DFT results

Formula; Symmetry; Functional; Formation energy with respect to competing phases [meV atom⁻¹]
SbBr3; R3; r²SCAN+D3; 21